DFT results

r²SCAN run on Y5SiSe4 (I4/m) finished: electronic density of states at the Fermi level N(EF) = 0.39 per eV per atom
r²SCAN run on Ca6PtAu5 (Cmmm) finished: electronic density of states at the Fermi level N(EF) = 0.63 per eV per atom
r2SCAN+rVV10 run on YbAuBi (P63mc) finished: electronic density of states at the Fermi level N(EF) = 0.25 per eV per atom
r²SCAN run on Ba3Ag4In4 (C2/m) finished: electronic density of states at the Fermi level N(EF) = 0.60 per eV per atom
r²SCAN run on Ca3CoIn3Sn2 (P-62m) finished: electronic density of states at the Fermi level N(EF) = 0.24 per eV per atom
r²SCAN run on Fe2Ni9Sb (P4/mmm) finished: electronic density of states at the Fermi level N(EF) = 0.55 per eV per atom
r²SCAN run on WMnB (Pmma) finished: electronic density of states at the Fermi level N(EF) = 0.44 per eV per atom
r²SCAN run on NiPt5 (P-62m) finished: electronic density of states at the Fermi level N(EF) = 1.12 per eV per atom
r²SCAN run on Ta2Pt9Ag (P4/mmm) finished: electronic density of states at the Fermi level N(EF) = 0.41 per eV per atom
r2SCAN+rVV10 run on La5Sn2P2 (Cmce) finished: electronic density of states at the Fermi level N(EF) = 0.74 per eV per atom
r²SCAN run on Y6NiIr (Pmc21) finished: electronic density of states at the Fermi level N(EF) = 1.01 per eV per atom
r²SCAN run on Mg6PdIn2 (P-62m) finished: electronic density of states at the Fermi level N(EF) = 0.39 per eV per atom